DFT results

Within DFT-r2SCAN, BaPdGa2Ge in I4mm is found to have a states at the Fermi level per eV per atom of its element (Ba 5d) of 0.37, a states at the Fermi level per eV per atom of its element (Pd 4d) of 0.22, a states at the Fermi level per eV per atom of its element (Ga 4s) of 0.10, a states at the Fermi level per eV per atom of its element (Ga 4p) of 0.32, a states at the Fermi level per eV per atom of its element (Ge 4s) of 0.024 and a states at the Fermi level per eV per atom of its element (Ge 4p) of 0.42.
Within DFT-r2SCAN, tetragonal Ru2Sn3 is found to have a states at the Fermi level per eV per atom of its element (Ru 4d) of 0.070, a states at the Fermi level per eV per atom of its element (Sn 5s) of 0.003 and a states at the Fermi level per eV per atom of its element (Sn 5p) of 0.010.
Cu2Au4Ge in Cmmm was studied in DFT-r2SCAN, where its states at the Fermi level per eV per atom of its element (Cu 3d) equals 0.12, its states at the Fermi level per eV per atom of its element (Au 5d) equals 0.12, its states at the Fermi level per eV per atom of its element (Ge 4s) equals 0.056 and its states at the Fermi level per eV per atom of its element (Ge 4p) equals 0.54.
Within DFT-r2SCAN, CuNb2Te4 in C2/m is found to have a states at the Fermi level per eV per atom of its element (Cu 3d) of 0.18, a states at the Fermi level per eV per atom of its element (Nb 4d) of 0.94, a states at the Fermi level per eV per atom of its element (Te 5s) of 0.017 and a states at the Fermi level per eV per atom of its element (Te 5p) of 0.29.
Within DFT-r2SCAN, Hg2Cd in I4/mmm is found to have a states at the Fermi level per eV per atom of its element (Hg 5d) of 0.008 and a states at the Fermi level per eV per atom of its element (Cd 4d) of 0.002.
Y2RuRhZn in Imm2 was studied in DFT-r2SCAN, where its states at the Fermi level per eV per atom of its element (Y 4d) equals 0.44, its states at the Fermi level per eV per atom of its element (Ru 4d) equals 0.63, its states at the Fermi level per eV per atom of its element (Rh 4d) equals 0.33 and its states at the Fermi level per eV per atom of its element (Zn 3d) equals 0.017.
Ni2InS3 in Pc was studied in DFT-r2SCAN, where its states at the Fermi level per eV per atom of its element (Ni 3d) equals 0.41, its states at the Fermi level per eV per atom of its element (In 5s) equals 0.005, its states at the Fermi level per eV per atom of its element (In 5p) equals 0.022 and its states at the Fermi level per eV per atom of its element (S 3p) equals 0.077.
Within DFT-r2SCAN, Pd15GaBi4 in P4/mmm is found to have a states at the Fermi level per eV per atom of its element (Pd 4d) of 0.46, a states at the Fermi level per eV per atom of its element (Ga 4s) of 0.047, a states at the Fermi level per eV per atom of its element (Ga 4p) of 0.18, a states at the Fermi level per eV per atom of its element (Bi 6s) of 0.054 and a states at the Fermi level per eV per atom of its element (Bi 6p) of 0.87.
PdCuSi in P4/nmm was studied in DFT-r2SCAN, where its states at the Fermi level per eV per atom of its element (Pd 4d) equals 0.24, its states at the Fermi level per eV per atom of its element (Cu 3d) equals 0.13 and its states at the Fermi level per eV per atom of its element (Si 3p) equals 0.46.
Within r²SCAN+rVV10, NiV2Te5 in Cmcm is found to have a states at the Fermi level per eV per atom of its element (Ni 3d) of 0.86, a states at the Fermi level per eV per atom of its element (V 3d) of 1.32, a states at the Fermi level per eV per atom of its element (Te 5s) of 0.006 and a states at the Fermi level per eV per atom of its element (Te 5p) of 0.35.
Within DFT-r2SCAN, Y2CoRhAl4 in Amm2 is found to have a states at the Fermi level per eV per atom of its element (Y 4d) of 0.77, a states at the Fermi level per eV per atom of its element (Co 3d) of 0.95, a states at the Fermi level per eV per atom of its element (Rh 4d) of 0.33 and a states at the Fermi level per eV per atom of its element (Al 3p) of 0.44.
MnGaAm3S7 in P6_3 was studied in DFT-r2SCAN, where its states at the Fermi level per eV per atom of its element (Mn 3d) equals 0.16, its states at the Fermi level per eV per atom of its element (Ga 4s) equals 0.005, its states at the Fermi level per eV per atom of its element (Ga 4p) equals 0.011, its states at the Fermi level per eV per atom of its element (Am 6d) equals 0.058, its states at the Fermi level per eV per atom of its element (Am 5f) equals 1.36 and its states at the Fermi level per eV per atom of its element (S 3p) equals 0.16.